{"formula": "V3WFe2", "sg": "P4/mmm", "xc": "DFT-r2SCAN", "colour CIELAB (L*)": 80, "colour CIELAB (a*)": 0.00, "colour CIELAB (b*)": 1, "colour CIELAB (C*)": 1}
{"formula": "Hf4ZnSnC2", "sg": "P-6m2", "xc": "DFT-r2SCAN", "colour CIELAB (L*)": 76, "colour CIELAB (a*)": 2, "colour CIELAB (b*)": 9, "colour CIELAB (C*)": 9}